## GGG (gadolinium gallium garnet)
r2SCAN results
mean Bader basin volume (Gd): 13.8 Å³
mean Bader basin volume (Ga): 8.1 Å³
mean Bader basin volume (O): 12.9 Å³

## Ca2IrPd3Sn4 intermetallic [P-4m2]
r2SCAN results
mean Bader basin volume (Ca): 14.8 Å³
mean Bader basin volume (Ir): 25.9 Å³
mean Bader basin volume (Pd): 23.8 Å³
mean Bader basin volume (Sn): 22.9 Å³

## La5Ni2Te [I4/mcm]
r2SCAN results
mean Bader basin volume (La): 26.9 Å³
mean Bader basin volume (Ni): 26.1 Å³
mean Bader basin volume (Te): 40.0 Å³

## Mg3Mo2Al18 [Fd-3m]
r2SCAN results
mean Bader basin volume (Mg): 7.3 Å³
mean Bader basin volume (Mo): 33.7 Å³
mean Bader basin volume (Al): 16.5 Å³

## K2Hg2CdTe4 [C2/m]
r²SCAN+rVV10 results
mean Bader basin volume (K): 22.9 Å³
mean Bader basin volume (Hg): 26.7 Å³
mean Bader basin volume (Cd): 21.1 Å³
mean Bader basin volume (Te): 44.5 Å³

## alpha-bismuth oxide [P2_1/c]
r2SCAN results
mean Bader basin volume (Bi): 19.6 Å³
mean Bader basin volume (O): 14.8 Å³

## C11H17ClO2 [P-1]
r²SCAN+rVV10 results
mean Bader basin volume (C): 8.0 Å³
mean Bader basin volume (H): 6.2 Å³
mean Bader basin volume (O): 15.9 Å³
mean Bader basin volume (Cl): 31.8 Å³

## lutetium rhodium fluoride (LuRhF6) [Fm-3m]
r2SCAN results
mean Bader basin volume (Lu): 11.9 Å³
mean Bader basin volume (Rh): 11.9 Å³
mean Bader basin volume (F): 16.1 Å³